First-principles data

rhombohedral silver sodium tin iodide (AgNaSn₂I₆) (space group R3, rhombohedral) by WC -> softest optical mode frequency at q = 0 (negative if unstable) 23.58 cm-1
CaRe2O8 (space group P-3m1) by rVV10 -> softest optical mode frequency at q = 0 (negative if unstable) 68.34 cm-1